Calculated properties

## Ca2V3O8 (C2/m)
r2SCAN meta-GGA results
bulk modulus B$_0$: 129 GPa

## K$_2$HOCl (P2$_1$/m, monoclinic), ε_[001] = +1%, uniaxial
PBEsol+D3 results
E$_{strain}$: 0.212 meV atom⁻¹
σ (uniaxial, tension positive): 0.341 GPa

## HgTe (F-43m)
r2SCAN meta-GGA results
ΔH$_f$: -0.20 eV per atom
experiment: formation enthalpy = -7.6 kcal/mol (298 K)

## PrYbSe$_3$ (Cmcm, orthorhombic)
r2SCAN+rVV10 results
Fermi-level density of states g(E$_F$) in the presence of SOC: 0.45 per eV per atom

## KAl$_2$(PO$_4$)$_2$(OH)·4H$_2$O (Pba2, orthorhombic)
r2SCAN+rVV10 and r2SCAN results
single-crystal elastic constant C44: 33.2 GPa
single-crystal elastic constant C55: 36.6 GPa
single-crystal elastic constant C66: 56.6 GPa

## Sr$_2$CuAgSb$_2$ (P$\bar{6}$m2, hexagonal)
r2SCAN+rVV10 results
electric field gradient V$_{zz}$ at Sr: -0.30 ×10²¹ V/m²
asymmetry parameter of the electric field gradient at Sr: 0.00
absolute value of eQV_zz/h at the strontium nucleus: 2.21 MHz
highest pure quadrupole resonance frequency of strontium: 0.369 MHz
electric field gradient V$_{zz}$ at Cu: 6.48 ×10²¹ V/m²
asymmetry parameter of the electric field gradient at Cu: 0.00

## WS$_2$/SnSe$_2$ van der Waals heterostructure
r2SCAN+rVV10 results
binding energy E$_b$: 15.14 meV/Å^2
interlayer spacing: 3.461 Å
dipole-induced potential step at the interface: -0.002 eV

## RbUO$_3$Cl (P2$_1$/m, monoclinic), 300 K
r2SCAN meta-GGA results
50% thermal conductivity accumulation frequency at 100 nm grain size: 72 cm^-1
90% thermal conductivity accumulation frequency at 100 nm grain size: 503 cm^-1

## NiCu$_3$ (C2/m, monoclinic)
r2SCAN meta-GGA results
g(E$_F$): 0.49 per eV per atom

## Na$_3$Gd(BO$_3$)$_2$ (P2$_1$/c, monoclinic)
r2SCAN meta-GGA results
ΔH$_f$: -2.66 eV per atom

## BaCu$_2$VO$_5$ (P2$_1$2$_1$2$_1$, orthorhombic), (001)-oriented surface, on: cation
r2SCAN meta-GGA results
energy of adsorption of CO at a metal or metalloid ion site: -1.05 eV
energy of adsorption of H$_2$O at a metal or metalloid ion site: -0.97 eV
cation-site adsorption energy of CO relative to that of H$_2$O: -0.08 eV

## MgMn$_4$O$_8$ (R$\bar{3}$m, rhombohedral)
r2SCAN+SOC results
MAE density: 0.12 MJ/m³
magnetic anisotropy ΔE: 0.028 meV per magnetic atom
spin magnetization μ₀M: 0.31 T

## sodium manganese dioxide (NaMnO$_2$) (Pmmn, orthorhombic)
r2SCAN+U shifted to the HSE06 gap results
refractive index in the long-wavelength limit: 1.97
ε$_∞$: 3.88
refractive index at 589 nm: 2.02
Δn(λ → ∞): 0.320
refractive-index anisotropy at 589 nm: 0.354
Abbe number V$_d$: 24

## C$_{22}$H$_{24}$CuN$_4$O$_4$ (P$\bar{1}$, triclinic), (010)-oriented surface, H (out of C$_2$H) termination above CH$_2$, 2 C (out of C$_2$H) and H, from the bulk band edges
HSE06 hybrid DFT results
valence band maximum below the vacuum level: 6.11 eV

## YInSe$_3$ (P2$_1$/m, monoclinic), (100)-oriented surface, 20.9 Å thick film
r2SCAN meta-GGA results
valence band maximum below the vacuum level: 5.86 eV

## chalcopyrite-ordered Ga$_2$SbAs, n-type conduction
HSE06+SOC results
maximum S²σ/τ at 300 K: 12 ×10¹⁰ W/(m K² s)
maximum S²σ/τ at 600 K: 41 ×10¹⁰ W/(m K² s)
maximum S²σ/τ at 900 K: 88 ×10¹⁰ W/(m K² s)